Simulation summary

According to LAK, spinel sodium molybdate has a unit cell volume (Z = 8) of 735.3 Å³ and a volume per atom of 13.13 Å³.
At the PET-OMat-S+D3(BJ) (machine-learned potential) level, AlGaSSe2 in R3m shows a unit cell volume (hexagonal axes) of 325.1 Å³ and a number of atoms in the cell of 15.
According to r²SCAN+rVV10, lithium iridium fluoride (Li5Ir4F) in P63/mmc has a unit cell volume of 240.4 Å³, a number of formula units Z of 2 and a volume per atom of 12.02 Å³.
According to r2SCAN meta-GGA, the La-Pd-Cu compound La6PdCu in I4/mmm has a unit cell volume (16 atoms) of 499.8 Å³ and a volume per atom of 31.24 Å³.
According to DFT (PBEsol), niobium zirconium telluride (NbZr2Te6) in C2/m has a unit cell volume of 488.9 Å³, a number of formula units Z of 2 and a volume per atom of 27.16 Å³.
At the PET-MAD-S 1.6 (machine-learned potential) level, Cu6TeSe5 in P3m1 shows a unit cell volume (Z = 1) of 245.7 Å³ and a volume per atom of 20.48 Å³.
At the SevenNet-l3i5 (machine-learned potential) level, lead cadmium selenide (PbCd5Se6) in C2/m shows a unit cell volume (Z = 2) of 593.6 Å³.
According to MACE-MPA-0 (machine-learned potential), Ti2IrNiSi2 in P21/m has a unit cell volume of 167.9 Å³, a number of formula units Z of 2 and a volume per atom of 13.99 Å³.
According to EAM (force field), the Ag-Cu-Al compound Ag2CuAl3 in P3m1 (remark: doubtful: it relaxed to a cell whose proportions differ from the given one's by over 8%) has a unit cell volume (6 atoms) of 96.69 Å³.
According to r2SCAN meta-GGA, defect chalcopyrite CdGa2S4 in I-4 has a unit cell volume of 319.9 Å³ and a number of formula units Z of 2.
At the r²SCAN+U level, FeScIrO6 in P42nm shows a unit cell volume (18 atoms) of 199.4 Å³.
At the HSE06 hybrid DFT level, CsBrF in I4/mmm shows a unit cell volume of 380.7 Å³ and a number of atoms in the cell of 12.